Ag2CuSr3As3 in R32, at a pressure of 4 GPa by r2SCAN -> electronic DOS in a window of about ±0.2 eV centered on the Fermi energy 0.132 states/eV per atom
Cu by rSCAN -> electronic DOS in a window of about ±0.2 eV centered on the Fermi energy 0.276 states/eV per atom, Fermi velocity averaged over the Fermi surface 11.79 10⁵ m/s
CoY2Ge3 in Cm by r2SCAN -> electronic DOS in a window of about ±0.2 eV centered on the Fermi energy 0.514 states/eV per atom, unscreened plasma energy averaged over polarisation directions 2.830 eV, direction-averaged ρλ 22.27 10⁻¹⁶ Ω m²
Sn2GeSi in Pmm2 by SCAN -> electronic DOS in a window of about ±0.2 eV centered on the Fermi energy 0.046 states/eV per atom
Zn2Rh3Ba in P6/mmm, (0001) biaxial strain, ε∥ = -3.6%, ε⊥ = 0 by PBEsol (remark: doubtful: the average over energy may be far from the value at the Fermi level itself, and can even change the other way) -> electronic DOS in a window of about ±0.2 eV centered on the Fermi energy 1.053 states/eV per atom
RhAuMnHf in F-43m by PBEsol+SOC -> electronic DOS in a window of about ±0.2 eV centered on the Fermi energy 0.730 states/eV per atom, maximum site-projected spin moment 3.838 Bohr magnetons, highest atom-resolved orbital moment mL in absolute value 0.027 Bohr magnetons
Sn2CdSe3 in I4/mmm by vdW-DF2 -> electronic DOS in a window of about ±0.2 eV centered on the Fermi energy 0.084 states/eV per atom
CuAu3 in P63/mmc by PBEsol+SOC -> electronic DOS in a window of about ±0.2 eV centered on the Fermi energy 0.304 states/eV per atom
Sc5Co4Fe in P4/mmm by PBEsol -> electronic DOS in a window of about ±0.2 eV centered on the Fermi energy 0.596 states/eV per atom, spin polarisation in the vicinity of the Fermi level -22.61 %, polycrystalline shear modulus in the Voigt-Reuss-Hill approximation 61.24 GPa, Young's modulus (Voigt–Reuss–Hill average) 158.8 GPa, c11 226.5 GPa, c12 88.52 GPa
FeLuNO in P4/mmm by PBEsol -> electronic DOS in a window of about ±0.2 eV centered on the Fermi energy 0.651 states/eV per atom, Fermi velocity averaged over the Fermi surface 2.605 10⁵ m/s, spin polarisation in the vicinity of the Fermi level -71.27 %, polycrystalline shear modulus in the Voigt-Reuss-Hill approximation 106.1 GPa, Young's modulus (Voigt–Reuss–Hill average) 264.7 GPa, c11 280.0 GPa
In4GaP5 in R-3m by PBEsol (remark: doubtful) -> electronic DOS in a window of about ±0.2 eV centered on the Fermi energy 0.471 states/eV per atom
BaCuZnAl in R3m by PBEsol -> electronic DOS in a window of about ±0.2 eV centered on the Fermi energy 0.596 states/eV per atom, Fermi velocity averaged over the Fermi surface 4.554 10⁵ m/s, polycrystalline shear modulus in the Voigt-Reuss-Hill approximation 23.43 GPa, Young's modulus (Voigt–Reuss–Hill average) 60.70 GPa, c11 119.4 GPa, c12 36.13 GPa